Computed values

DFT (r2SCAN) predicts that Tl5Th3 in Cmcm has a volume of the conventional unit cell of 911.7 Å³, a number of atoms in the cell of 32 and a volume per atom of 28.49 Å³. DFT (r2SCAN) gives Ni2Sc in Fd-3m a conventional cell volume (24 atoms) of 321.1 Å³. DFT (LDA) gives Bi3Ca7O2 in I4/mmm a volume of the conventional unit cell of 563.1 Å³ and a number of formula units Z of 2. DFT (r2SCAN) gives Pt3Ta in P21/m a conventional cell volume of 249.4 Å³ and a number of formula units Z of 4. DFT (r2SCAN) gives GaCoHo in Pnma a unit cell volume (12 atoms) of 212.4 Å³. rev-vdW-DF2 predicts that Mo2Se3Te in P3m1 has a unit cell volume of 129.7 Å³ and a number of formula units Z of 1. r2SCAN+rVV10 predicts that SrAl2O4 in C2 has a unit-cell volume (Z = 4) of 381.4 Å³. PBE+D3(BJ) predicts that BiSbSe2Te in R3m has a unit-cell volume (hexagonal axes, Z = 3) of 433.3 Å³. AM05 gives NbNi in P4/mmm a unit cell volume of 27.42 Å³ and a number of formula units Z of 1. DFT (r2SCAN) gives Ga2ZnSc in P4/mmm a unit cell volume (4 atoms) of 65.96 Å³ and a volume per atom of 16.49 Å³. GFN1-xTB (tight binding) gives Al4P3Sb in Amm2 a unit cell volume of 353.3 Å³ and a number of atoms in the cell of 16. DFT (r2SCAN) gives rhombohedral KNbO3 in R3m a unit cell volume (hexagonal axes) of 195.2 Å³, a number of atoms in the cell of 15 and a volume per atom of 13.01 Å³. DFT (PBEsol) predicts that CdCl2-type NiCl2 in R-3m has a unit cell volume (hexagonal axes) of 182.2 Å³ and a number of formula units Z of 3. PET-OMat-S (machine-learned potential) predicts that TiVMo2O6 in R3 has a volume of the conventional unit cell (hexagonal axes, Z = 3) of 353.7 Å³. BEEF-vdW predicts that Cu3Ta in P4/mmm has a unit cell volume of 55.50 Å³, a number of formula units Z of 1 and a volume per atom of 13.88 Å³. DFT (PBEsol) predicts that AlGa3InP5 in R3m has a volume of the conventional unit cell (hexagonal axes) of 636.1 Å³, a number of formula units Z of 3 and a volume per atom of 21.20 Å³. SevenNet-l3i5 (machine-learned potential) gives Zr8RhNi3 in P422 a unit-cell volume of 227.6 Å³, a number of formula units Z of 1 and a volume per atom of 18.97 Å³. DFT (PBEsol) gives AuCaSb in P63mc a volume of the unit cell of 142.5 Å³, a number of formula units Z of 2 and a volume per atom of 23.75 Å³. MEAM (force field) predicts that V in Im-3m has a volume of the conventional unit cell of 27.85 Å³ and a number of atoms in the cell of 2. r2SCAN+rVV10 predicts that NaGaI2 in P4/mmm has a volume of the unit cell of 134.6 Å³ and a number of formula units Z of 1. DFT (r2SCAN) gives KIF in I4/mmm a unit cell volume of 333.3 Å³ and a number of formula units Z of 4. HSE06+D3 gives Pb3Sr5TeBr14 in Imm2 a cell volume (46 atoms) of 1377 Å³ and a volume per atom of 29.93 Å³. rVV10 predicts that SnSiO4 in Cmmm has a cell volume V of 123.9 Å³ and a number of atoms in the cell of 12. DFT (PBE) predicts that ideal beta-cristobalite germania has a cell volume (Z = 8) of 512.2 Å³ and a volume per atom of 21.34 Å³. DFT (r2SCAN) gives TcV2 in Cmmm a cell volume (Z = 4) of 161.3 Å³. DFT (r2SCAN) predicts that IrYCaO6 in P-31c has a unit cell volume (Z = 2) of 246.6 Å³. DFT (r2SCAN) predicts that Ti4O in Pm-3m has a unit-cell volume (Z = 1) of 71.32 Å³. MACE-MPA-0 (machine-learned potential) predicts that B1 hafnium nitride has a unit-cell volume of 93.19 Å³ and a number of formula units Z of 4. MACE-MPA-0 (machine-learned potential) predicts that Pb8AgCuAu2Ni4 in C2/m has a unit cell volume (32 atoms) of 711.6 Å³. DFT (PBEsol) predicts that Pb2AgLiCl6 in R3 has a volume of the conventional unit cell (hexagonal axes, Z = 3) of 765.7 Å³ and a volume per atom of 25.52 Å³. rev-vdW-DF2 predicts that InGeS3 in C2/m has a unit cell volume (20 atoms) of 456.6 Å³ and a volume per atom of 22.83 Å³. r2SCAN+U gives USc2MnO8 in Cmmm a volume of the conventional unit cell (24 atoms) of 285.8 Å³.